We ran SCAN+rVV10 on Cd2HgZnTe4 (Pm) (remark: doubtful: it includes the strain energy of another functional's geometry) and found that its formation energy per atom is -0.3 eV per atom.
When Li3PaO4 (I4/mmm) is calculated with r2SCAN, the formation energy per atom is -2.9 eV per atom.
When C19H15N3OS (P21) is calculated with r2SCAN+rVV10, the formation energy per atom is 0.0 eV per atom.
When KSrSb (No. 129) is calculated with HSE06, the formation energy per atom is -0.9 eV per atom.
When orthorhombic PdS2 (Pbca) is calculated with r2SCAN+D3, the formation energy per atom is -0.3 eV per atom. Measurements on it find a formation enthalpy of -19 kcal/mol.
When RbEu$_2$F$_8$ (No. 12) is calculated with r2SCAN, the formation energy per atom is -3.5 eV per atom.
We ran HSE06 on Ca$_3$Cu$_{12}$NiSn$_{16}$O$_{48}$ (No. 42) and found that its formation energy per atom is -1.5 eV per atom.
We ran r2SCAN on KSrBe$_2$(BO$_3$)$_2$F (No. 176) and found that its formation energy per atom is -3.0 eV per atom.
When Li2TlCa4InO8 (I4mm) is calculated with r2SCAN+rVV10, the formation energy per atom is -2.4 eV per atom.
When Cs$_2$ZnSiTe$_4$ (No. 70) is calculated with r2SCAN+rVV10, the formation energy per atom is -0.8 eV per atom.
We ran r2SCAN+U on Sr$_5$V$_3$O$_{13}$ (No. 174) (non-spin-polarized) and found that its formation energy per atom is -3.0 eV per atom.
When YBiTe (No. 156) is calculated with r2SCAN+rVV10, the formation energy per atom is -1.1 eV per atom.
We ran r2SCAN+rVV10 on TlBiIn$_2$Br$_6$ (No. 14) and found that its formation energy per atom is -0.8 eV per atom.
We ran r2SCAN on Mg$_3$Rh$_2$Ga$_2$ (No. 166) and found that its formation energy per atom is -0.6 eV per atom.
When MnSc$_3$Se$_6$ (No. 146) is calculated with r2SCAN, the formation energy per atom is -1.6 eV per atom.
When Ag$_3$Cu$_2$PuO$_6$ (No. 12) is calculated with r2SCAN+U, the formation energy per atom is -1.2 eV per atom.
We ran HSE06 on Ti$_5$Ir$_4$Al (No. 123) and found that its formation energy per atom is -0.8 eV per atom.
We ran r2SCAN on CaLa$_4$Y$_{15}$ (No. 123) and found that its formation energy per atom is 0.1 eV per atom.
We ran HSE06 on Ag$_2$ZnSn (No. 119) (remark: doubtful: it includes the strain energy of another functional's geometry) and found that its formation energy per atom is 0.0 eV per atom.
We ran r2SCAN on cotunnite hafnium(IV) oxide and found that its formation energy per atom is -3.7 eV per atom. Measurements on HfO2 (monoclinic, P21/c) find a formation enthalpy of -1117.6 kJ/mol (298 K, combustion calorimetry).
When CuNb4Te2Se6 (C2/m) is calculated with r2SCAN+rVV10, the formation energy per atom is -0.8 eV per atom.
When CsMo4O4(P3O10)(P2O7)2 (P-1) is calculated with r2SCAN+U, the formation energy per atom is -2.3 eV per atom.
We ran r2SCAN+U on BaMg30CoO32 (P4/mmm) and found that its formation energy per atom is -2.9 eV per atom.
We ran r2SCAN on In2W3O12 (Pbcn) and found that its formation energy per atom is -2.2 eV per atom.